Computed values

Ba2Ca7Sr3 (P2/m)
functional: r2SCAN
total magnetic moment: 0.62 μB per formula unit

PtSi3U2 (Pmm2)
functional: r2SCAN
net magnetic moment: 0.00 μB/formula unit

MoNbSe8Ti2 (Cm)
functional: HSE06
remark: another spin order may be lower
magnetic moment: 1.02 μB/formula unit

BrFGe (P212121)
functional: r²SCAN+rVV10
net magnetic moment: 0.00 μB per formula unit

Au3Ni4 (I4/mmm)
functional: PBEsol
remark: other calculations of this phase find no net moment
total spin moment per formula unit: 2.01 μB

PbTiO3 (R-3c)
functional: r²SCAN+rVV10
net moment per formula unit: 0.00 μB

C2CrTi3 (P63/mmc)
functional: WC
remark: another spin order may be lower
magnetic moment: 2.07 μB per formula unit

EuFe4Si2 (P42/mnm)
functional: PBE+U
remark: another spin order may be lower
magnetic moment: 2.09 μB/formula unit